Calculated properties

compound  space group  system  functional  remark  result
V$_6$FeRh  Cmmm  -  r2SCAN  -  density of states at the Fermi energy 0.68 per eV per atom
La$_4$NiO$_8$  Cmmm  -  r2SCAN+U  -  per-atom electron population of the occupied O(2p) states 4.8; occupied O 2p band centre relative to the VBM -2.05 eV
Y$_2$NBr$_3$  C2/m  -  r2SCAN  -  r2SCAN band gap without spin-orbit coupling 2.14 eV
Sn$_4$TeS$_3$  Pm  -  r2SCAN+rVV10  -  hole DOS effective mass 1.2 m₀; valence band effective density of states N$_v$ at 300 K 3.3e+19 cm⁻³; valence-band separation E$_{v1}$ − E$_{v2}$ 0.73 eV
ScSi on Si(111), with segregated In  -  -  r2SCAN with HSE06 band edges  this method failed its lab check  Φ$_{Bn}$ 0.54 eV; Φ$_{Bp}$ 0.58 eV
BaZn$_2$Si  Cmcm  -  HSEsol  -  volume per atom 22.4 Å³/atom
Cu3Au-type NaPb$_3$  -  -  r2SCAN  -  principal EFG component V$_{zz}$ at the Na site 0.00 ×10²¹ V/m²; principal EFG component V$_{zz}$ at the Pb site 10.1 ×10²¹ V/m²; η of the EFG at Pb 0.00
rutile SnO2  P42/mnm  Mo on Sn's site  HSE06  further charges may be stable  emission bandwidth at 300 K for electron capture by a center of charge +2 0.63 eV
HfMn$_2$Al$_5$  I4/mmm  -  r2SCAN  -  net magnetization 0.70 μB per atom
C$_{14}$H$_6$Br$_2$O$_2$  P-1  -  r2SCAN+rVV10 shifted to the HSE06 gap  -  refractive index nearly perpendicular to (100) at a wavelength of 589 nm 1.72; real part of the refractive index at 589 nm with the electric field 3° off the b axis 2.27; n(589 nm) at 20° from c 2.63
C$_{10}$H$_{14}$CuIS$_2$  C2/m  -  r2SCAN+rVV10  -  enthalpy of formation -0.09 eV per atom
CH$_4$MoN$_2$O$_4$  P2/c  -  r2SCAN+rVV10  -  enthalpy of formation -1.09 eV per atom
a-SnO$_2$-Ga$_2$O$_3$-SiO$_2$ (25.6 mol% SiO$_2$ and 22 mol% Ga$_2$O$_3$, balance SnO$_2$)  -  -  r2SCAN+rVV10  a learned potential made the glass  density 5.122 g/cc; elastic modulus 97.297 GPa; mean cation coordination number 4.986; average nearest-neighbor bond length 1.934 Å; energy of formation -2.041 eV per atom
CrPd8Au2  C2/m  -  r2SCAN  -  density of states at the Fermi energy 1.10 per eV per atom
interface between Be(0001) and A-type sesquioxide-type La$_2$O$_3$(0001)  -  -  r2SCAN+rVV10  this method failed a lab check: a work of adhesion's change between two substrates  ideal work of separation 1.28 J/m2; W$_{adh}$ (upper limit 2 × metal surface energy) 1.28 J/m2; contact angle (CA) 111 °
rhombohedral Li$_3$In$_2$(PO$_4$)$_3$  -  -  r2SCAN  -  valence-band separation E$_{v1}$ − E$_{v2}$ 0.00 eV
Sr$_2$MnGeO$_6$  Fm-3m  -  HSE06  -  calculated energy gap 1.54 eV
GeV$_4$Te$_4$S$_4$  F-43m  -  r2SCAN  -  m*$_{DOS}$ (electrons) 0.22 m₀; CB effective density of states at 300 K 2.7e+18 cm⁻³; separation between the lowest conduction band and the next one of the same spin 0.37 eV; effective mass of holes 2.9 m₀; hole DOS effective mass 4.0 m₀; valence band effective density of states N$_v$ at 300 K 2e+20 cm⁻³
amorphous Sb35Ge17Se48  -  -  r2SCAN+rVV10  a learned potential made the glass  density 5.13 g/cc
ScTeS  Cmcm  -  r2SCAN+rVV10  -  volume per atom 24.9 Å³/atom
TaWN  P31m  on the lattice of TaNbN  r2SCAN  -  bulk resistivity at room temperature 73.0 μΩ-cm
Ca$_4$PtAg$_3$  P4/mmm  -  r2SCAN  -  hyperbolic bandwidth 0.00 eV; average interband contribution to Im(ε) in the 800–2500 nm range 11
Zn$_2$SnSiAs$_4$  I-4  for T = 300 K  r2SCAN  -  a-axis lattice thermal conductivity of a single 100 nm grain 6.3 W m⁻¹ K⁻¹; b-axis κ$_{ph}$ within one 100 nm crystallite 6.3 W m⁻¹ K⁻¹; lattice thermal conductivity κ$_L$ of an individual 100 nm crystallite along the c axis 5.2 W m⁻¹ K⁻¹
TiRh$_3$/4H-SiC(000-1)  -  -  r2SCAN with HSE06 band edges  this method failed its lab check  Φ$_{Bn}$ 1.83 eV; Φ$_{Bp}$ 1.31 eV